Crystal & Space group & System & Method & Remark & Result \\
\hline
β-Si3N4 & P63/m & Hf on Si's site next to a vacancy of Si & HSE06 & the host may rearrange around Hf_Si–v_Si(-2); Hf_Si–v_Si can rearrange into a lower defect & spin magnetic moment in the -2 charge state 0 μB \\
ferroelectric orthorhombic hafnium dioxide & - & Mg$_{Hf}$-Ta$_{Hf}$ pair & HSE06 & some electrons of Mg_Hf–Ta_Hf(-6) may be the host's own; Mg_Hf–Ta_Hf(-6) may not be converged & spin magnetic moment in the -6 charge state 1 μB \\
IGZO & No. 10 & Hf$_{In}$-V$_{Zn}$ pair, ordered alloy structure & HSE06 & - & spin magnetic moment in the -1 charge state 0 μB \\
wurtzite ZnO & P63mc & Sn on Zn's site next to a vacancy of O & HSE06 & - & spin magnetic moment in the +2 charge state 0 μB \\
wurtzite AlN & P63mc & Ge on Al's site next to a vacancy of Al & HSE06 & another spin is within 0.1 eV & spin magnetic moment in the +2 charge state 0 μB; spin magnetic moment in the +1 charge state 3 μB \\
α-quartz silicon dioxide & - & S$_{O}$-F$_{i}$ pair & HSE06 & S_O–F_i(+3) can rearrange into a lower defect; S_O–F_i(+3) may not be converged; the host may rearrange around S_O–F_i(+3) & spin magnetic moment in the +3 charge state 0 μB \\
sinoite (disilicon dinitride oxide) & - & O$_{N}$-H$_{i}$ pair & HSE06 & - & spin magnetic moment in the 0 charge state 0 μB \\
alpha-germanium & - & B$_{Ge}$-N$_{Ge}$ pair & HSE06 & - & spin magnetic moment in the 0 charge state 0 μB; spin magnetic moment in the -1 charge state 1 μB; spin magnetic moment in the -3 charge state 1 μB; spin magnetic moment in the -4 charge state 0 μB \\
zincblende Si$_{0.5}$Ge$_{0.5}$ & No. 216 & O$_{i}$ defect, ordered alloy structure & HSE06 & - & spin magnetic moment in the 0 charge state 0 μB \\
α-gallium(III) nitride & - & O$_{N}$-V$_{Ga}$ pair & HSE06 & another spin is within 0.1 eV & spin magnetic moment in the +1 charge state 1 μB; spin magnetic moment in the 0 charge state 2 μB \\
α-aluminium oxide & - & Mg$_{Al}$-Y$_{Al}$ pair & HSE06 & - & spin magnetic moment in the +2 charge state 3 μB; spin magnetic moment in the +1 charge state 2 μB; spin magnetic moment in the 0 charge state 1 μB; spin magnetic moment in the -1 charge state 0 μB \\
diamond cubic silicon & - & Sn$_{Si}$-Li$_{i}$ pair & HSE06 & - & spin magnetic moment in the +1 charge state 0 μB \\
alpha-stannous oxide & No. 129 & F$_{O}$-Y$_{Sn}$ pair & HSE06 & F_O–Y_Sn(+2) has rearranged away from the named sites & spin magnetic moment in the +2 charge state 0 μB \\
zincblende zinc(II) sulfide & No. 216 & Ag$_{Zn}$-V$_{Zn}$ pair & HSE06 & Ag_Zn–v_Zn(+1) can rearrange into a lower defect; the host may rearrange around Ag_Zn–v_Zn(+1); Ag_Zn–v_Zn can rearrange into a lower defect; another spin is within 0.1 eV & spin magnetic moment in the +1 charge state 0 μB \\
zincblende indium(III) phosphide & No. 216 & Se$_{P}$-V$_{In}$ pair & HSE06 & Se_P–v_In(+1) can rearrange into a lower defect; Se_P–v_In can rearrange into a lower defect; another spin is within 0.1 eV & spin magnetic moment in the +1 charge state 1 μB \\
cubic Sc2O3 & Ia-3 & Sc vacancy & HSE06 & the host may rearrange around v_Sc(+1); another spin is within 0.1 eV & spin magnetic moment in the +1 charge state 0 μB \\
MgO & Fm-3m & B on Mg's site & HSE06 & some electrons of B_Mg(-2) may be the host's own & spin magnetic moment in the -2 charge state 1 μB \\
C-type yttrium(III) oxide & - & Ca$_{Y}$-Ge$_{Y}$ pair & HSE06 & some electrons of Ca_Y–Ge_Y(-4) may be the host's own & spin magnetic moment in the -4 charge state 0 μB \\
HfZrO4 & Pc & Ta on Hf's site next to Y on Hf's site, an ordered alloy & HSE06 & some electrons of Ta_Hf–Y_Hf(-5) may be the host's own; Ta_Hf–Y_Hf(-5) may not be converged & spin magnetic moment in the -5 charge state 1 μB \\
boron nitride & No. 216 & Be$_{B}$-V$_{B}$ pair & HSE06 & Be_B–v_B(-3) may not be converged; Be_B–v_B can rearrange into a lower defect & spin magnetic moment in the -3 charge state 1 μB \\
4H-silicon carbide & - & B$_{Si}$ defect & HSE06 & - & spin magnetic moment in the 0 charge state 1 μB; spin magnetic moment in the -1 charge state 0 μB \\
zinc-blende CdTe & F-43m & vacancy of Te next to a vacancy of Te & HSE06 & - & spin magnetic moment in the +4 charge state 0 μB; spin magnetic moment in the +2 charge state 0 μB; spin magnetic moment in the 0 charge state 0 μB \\
zinc-blende GaAs & F-43m & In on Ga's site & HSE06 & - & spin magnetic moment in the 0 charge state 0 μB \\